When AlBaSi4O3N5 [Cmc2_1, #36] (at T = 300 K) is calculated with DFT (r2SCAN), the frequency below which heat is carried (50%) is 258 cm-1 and the frequency below which heat is carried (90%) is 583 cm-1.

When Pt6Si5 [P21/m] (at 600 K) is calculated with DFT (r2SCAN), the frequency below which heat is carried (50%) is 37 cm-1 and the frequency below which heat is carried (90%) is 106 cm-1.

We ran r2SCAN+U on Ba3Fe2NbO9 [P-3m1] (at 300 K) and found that its frequency below which heat is carried (50%) is 75 cm-1 and its frequency below which heat is carried (90%) is 271 cm-1.

When Ga4CdSb4S [R3m, #160] (at T = 300 K) is calculated with r2SCAN+rVV10, the frequency below which heat is carried (50%) is 36 cm-1 and the frequency below which heat is carried (90%) is 83 cm-1.

When MnGaSe3 [Pnma] (at 300 K) is calculated with DFT (r2SCAN), the frequency below which heat is carried (50%) is 34 cm-1 and the frequency below which heat is carried (90%) is 91 cm-1.

We ran DFT (r2SCAN) on Cu3PSe3S [Cm] (at 300 K) and found that its frequency below which heat is carried (50%) is 30 cm-1 and its frequency below which heat is carried (90%) is 60 cm-1.

When Ba3In2As4 [C2/c] (at 300 K) is calculated with r2SCAN+rVV10, the frequency below which heat is carried (50%) is 27 cm-1 and the frequency below which heat is carried (90%) is 79 cm-1.

When Pr3Si2O7Cl3 [P21] (at 300 K) is calculated with DFT (r2SCAN), the frequency below which heat is carried (50%) is 42 cm-1 and the frequency below which heat is carried (90%) is 166 cm-1.